rubidium lanthanum tantalate [P4/mmm] by DFT (r2SCAN) -> total magnetic moment 0.00 μB/formula unit
Nb5B8S2 [P-3m1] by DFT (r2SCAN) -> total magnetic moment 0.00 μB/formula unit
Ag$_{2}$HgSSe$_{3}$Si [P1] by DFT (r2SCAN) -> total magnetic moment 0.00 μB/formula unit
zircon-type europium vanadate by revPBE -> total magnetic moment 6.0 μB/formula unit
BaSm2PdO5 [P4/mbm] by DFT (PBE) (remark: 4f moments left out) -> total magnetic moment 0.00 μB/formula unit
CuZr [Pm-3m] by DFT (PBEsol) (remark: doubtful) -> total magnetic moment 0.17 μB/formula unit
BRh$_{2}$Y [Pnma] by DFT (r2SCAN) -> total magnetic moment 0.00 μB/formula unit
Bi$_{2}$Cs$_{2}$Zr [Ibam] by DFT (PBE) -> total magnetic moment 0.00 μB/formula unit